First-principles data

MoGeO2 in C2/m by r2SCAN meta-GGA => unit-cell volume 94.12 Å³, number of formula units Z 2, volume per atom 11.77 Å³
B1 Ca1 O18 Sc9 Zr1 in P63/m by r2SCAN meta-GGA => unit-cell volume 717.0 Å³, number of atoms in the cell 60
Cs1 H4 Pd1 Rb1 in I-4m2 by r2SCAN meta-GGA => cell volume (14 atoms) 325.0 Å³
CuMgS2 in C2/m by WC => unit cell volume 136.2 Å³, number of formula units Z 2
C5 Hf1 V4 in R-3m by DFT (PBEsol) => cell volume V (hexagonal axes, 30 atoms) 282.3 Å³
Ag2 Al2 Ni1 Rh1 Ti2 in P-4m2 by r2SCAN meta-GGA => cell volume V 118.6 Å³, number of atoms in the cell 8
Mo1 N2 Ru1 in P63/mmc by DFT (PBEsol) => unit cell volume 77.81 Å³, number of atoms in the cell 8
Hf2 Mg1 Ni2 in P4/mbm by r²SCAN+rVV10 => unit cell volume 165.0 Å³, number of formula units Z 2
C1 Cd1 Ti2 in P63/mmc by r2SCAN meta-GGA => unit cell volume (8 atoms) 119.4 Å³
Sc1 V1 in R-3m by MACE-MPA-0 (machine-learned potential) => unit cell volume (hexagonal axes) 110.5 Å³, number of atoms in the cell 6, volume per atom 18.42 Å³
RbTl(SH)2 in I4/m by r2SCAN meta-GGA => unit cell volume (24 atoms) 535.4 Å³
In2 Ni3 Pd2 in C2/m by DFT (PBEsol) => conventional cell volume 197.9 Å³, number of formula units Z 2, volume per atom 14.14 Å³
perovskite BiInO3 in Pna21 by PET-OMAD-S (machine-learned potential) => unit cell volume (Z = 4) 278.9 Å³, volume per atom 13.95 Å³
B4 Re5 V3 in P1 by r2SCAN meta-GGA => unit-cell volume (12 atoms) 132.7 Å³, volume per atom 11.06 Å³
CaBe2Ge2-type SrPd2Sb2 by r2SCAN meta-GGA => conventional cell volume 234.6 Å³, number of formula units Z 2
Gd2 Sb4 Zn1 in P-4m2 by r²SCAN+rVV10 => cell volume V 183.5 Å³, number of atoms in the cell 7
Li2 Nb1 O6 Ta1 in C2 by optB88-vdW => volume of the conventional unit cell 241.7 Å³, number of formula units Z 2, volume per atom 12.09 Å³
As4 Ge2 Mg1 Zn1 in I-4 by r²SCAN-L => unit-cell volume 380.2 Å³, number of formula units Z 2
Rb2ZnSnTe4 in I-42m by mBEEF => volume of the unit cell 602.5 Å³, number of formula units Z 2, volume per atom 37.66 Å³
Mg5 S3 Se1 Te1 in Imm2 by r2SCAN meta-GGA => cell volume (20 atoms) 507.0 Å³
As2 Ca1 Ga1 Na1 in Cmc21 by HSE06 hybrid DFT => volume of the unit cell 453.8 Å³, number of atoms in the cell 20
Ca2SeTe in P-6m2 by optB88-vdW => volume of the conventional unit cell (4 atoms) 117.4 Å³, volume per atom 29.35 Å³
O2 Se1 Y2 in P-3m1 by r2SCAN meta-GGA => cell volume V (Z = 1) 86.55 Å³, volume per atom 17.31 Å³
Ba1 Bi2 O6 Sr1 in R3 by r2SCAN meta-GGA => conventional cell volume (hexagonal axes) 486.6 Å³, number of atoms in the cell 30, volume per atom 16.22 Å³
Ge1 Hg2 Se4 in I-4 by HSE06+D3 => unit cell volume (Z = 2) 356.2 Å³
Ir1 Sn4 in P3121 by DFT (PBEsol) => unit cell volume 343.4 Å³, number of formula units Z 3
Cu6 In1 Mg1 in P-6m2 by r²SCAN+rVV10 => volume of the conventional unit cell 106.2 Å³, number of atoms in the cell 8
Cu2 Ge1 Hg1 Se3 Te1 in Cm by r2SCAN meta-GGA => volume of the conventional unit cell (Z = 2) 392.9 Å³, volume per atom 24.56 Å³
In8 Mg8 O1 S3 Se16 in P-3m1 by HSE06+D3 => cell volume (36 atoms) 837.0 Å³
Al1 Nb1 O6 Sr2 in Fm-3m by r2SCAN meta-GGA => cell volume 472.6 Å³, number of formula units Z 4
Ba2Sr2AsSbBr2 in P2/m by r2SCAN meta-GGA => unit-cell volume 307.7 Å³, number of atoms in the cell 8
Pd2 Si2 Zr1 in I4/mmm by PET-OMat-S (machine-learned potential) => unit-cell volume 159.7 Å³, number of formula units Z 2, volume per atom 15.97 Å³